* BaScAgTe3 (space group Cmcm): DFT (r2SCAN) hole eff. mass (directional harmonic avg.) 0.310 m_e, highest Γ-point phonon frequency of the simulation cell 200.8 cm⁻¹
* triclinic silver dimolybdate, -2% biaxial strain in the (100) plane: DFT (r2SCAN) hole eff. mass (directional harmonic avg.) 1.958 m_e, E_strained − E_unstrained 2.880 meV/atom, mean in-plane stress σ_∥ (positive = tensile) -1.731 GPa
* orthorhombic PtNa2S2 (space group Immm, no. 71), -0.8% uniaxial strain along [010]: DFT (r2SCAN) hole eff. mass (directional harmonic avg.) 1.129 m_e, E_strained − E_unstrained 0.372 meV/atom, axial stress under uniaxial loading (tensile positive) -0.678 GPa
* cubic PbHgCs2Cl6 (space group Fm-3m, no. 225): DFT (r2SCAN) hole eff. mass (directional harmonic avg.) 0.486 m_e
* Cs2TeF4Cl2 (space group I4/mmm): DFT (r2SCAN) hole eff. mass (directional harmonic avg.) 2.766 m_e
* tetragonal Au2BrI (space group P42cm, no. 101), 2D sheet, 4 layers: r²SCAN+D3(BJ) hole eff. mass (directional harmonic avg.) 0.421 m_e
* rhombohedral In2SrP2 (space group R-3m, no. 166): DFT (r2SCAN) hole eff. mass (directional harmonic avg.) 0.143 m_e
* orthorhombic Pb2BaF6 (space group Immm, no. 71): r²SCAN+rVV10 (remark: doubtful) hole eff. mass (directional harmonic avg.) 2.795 m_e
* triclinic SnC2N2S2 (space group P-1, no. 2): rev-vdW-DF2 hole eff. mass (directional harmonic avg.) 0.736 m_e
* tetragonal LiCs2OCl (space group P4/mmm, no. 123): DFT (PBEsol) (remark: doubtful) hole eff. mass (directional harmonic avg.) 1.203 m_e
* tetragonal BiSr2Cs2As (space group P4mm, no. 99): PBEsol+D3(BJ) hole eff. mass (directional harmonic avg.) 0.732 m_e
* Cd2Zn2Se3Te (space group C2): vdW-DF hole eff. mass (directional harmonic avg.) 0.183 m_e
* rhombohedral Al2Ga2BAs5 (space group R3m, no. 160): optB88-vdW hole eff. mass (directional harmonic avg.) 0.127 m_e
* monoclinic Sn2Al2O7 (space group C2/c, no. 15): DFT (PBEsol) (remark: doubtful) hole eff. mass (directional harmonic avg.) 1.631 m_e
* monoclinic Ag2SiSe3 (space group P21/c, no. 14): DFT (PBEsol) hole eff. mass (directional harmonic avg.) 0.915 m_e, G_Hill 14.37 GPa, Young's modulus (Voigt–Reuss–Hill average) 38.25 GPa, ν_VRH 0.331, longitudinal sound speed in the polycrystalline material 3.152 km/s
* Ba6SSe3Te2 (space group C2/m): vdW-DF-C09 hole eff. mass (directional harmonic avg.) 0.453 m_e
* monoclinic K2SbBr5 (space group C2, no. 5): rMS-RPBEl hole eff. mass (directional harmonic avg.) 1.928 m_e
* KYbBr3 (space group Pm-3m), +1.5% biaxial strain in the (111) plane: DFT (r2SCAN) (remark: doubtful) hole eff. mass (directional harmonic avg.) 1.380 m_e
* cubic RhScLiP (space group F-43m, no. 216): DFT (r2SCAN) hole eff. mass (directional harmonic avg.) 0.306 m_e
* monoclinic C3H6S (space group P21/c, no. 14), at 3 GPa: rVV10 (remark: doubtful) hole eff. mass (directional harmonic avg.) 2.047 m_e
* trigonal lanthanum lutetium oxide (space group P3m1, no. 156): DFT (r2SCAN) hole eff. mass (directional harmonic avg.) 1.234 m_e, G_Hill 34.37 GPa, Young's modulus (Voigt–Reuss–Hill average) 95.11 GPa, second-order elastic constant C11 231.6 GPa, second-order elastic constant C12 158.3 GPa
* tetragonal Fr2AsOF5 (space group I4mm, no. 107): DFT (PBEsol) (remark: doubtful) hole eff. mass (directional harmonic avg.) 2.579 m_e
* monoclinic Al2InP3 (space group C2/m, no. 12), at 0.5 GPa: DFT-LDA (remark: doubtful) hole eff. mass (directional harmonic avg.) 0.317 m_e
* triclinic C19Cr2Fe3O19Sb2 (space group P-1, no. 2), -3% uniaxial strain along [010]: rVV10 (remark: doubtful: the cell isn't fully relaxed) hole eff. mass (directional harmonic avg.) 3.900 m_e, E_strained − E_unstrained 0.973 meV/atom, axial stress under uniaxial loading (tensile positive) -0.753 GPa
* hexagonal LiCaP (space group P63/mmc, no. 194): DFT (r2SCAN) hole eff. mass (directional harmonic avg.) 0.300 m_e
* monoclinic ZnAg2SiSSe3 (space group Cm, no. 8), +2.4% biaxial strain in the (001) plane: DFT (PBEsol) (remark: doubtful) hole eff. mass (directional harmonic avg.) 0.352 m_e
* tetragonal BeMgSi2As4 (space group I-4, no. 82): PBEsol+D3 hole eff. mass (directional harmonic avg.) 0.255 m_e
* Fr2Tl2I3Br (space group Pm): DFT (r2SCAN) (remark: doubtful) hole eff. mass (directional harmonic avg.) 1.207 m_e
* C6I6 (space group P21/c): r²SCAN+D4+SOC hole eff. mass (directional harmonic avg.) 1.783 m_e
* rhombohedral InRbO2 (space group R-3m, no. 166): r²SCAN+D4 (remark: doubtful) hole eff. mass (directional harmonic avg.) 1.352 m_e
* Pb3Cd2S3Te2 (space group R3m): DFT (PBEsol) hole eff. mass (directional harmonic avg.) 0.479 m_e
* orthorhombic Al2MgTe4 (space group Ama2, no. 40): DFT (r2SCAN) hole eff. mass (directional harmonic avg.) 0.628 m_e, G_Hill 16.13 GPa, Young's modulus (Voigt–Reuss–Hill average) 41.00 GPa, ν_VRH 0.271, longitudinal sound speed in the polycrystalline material 3.478 km/s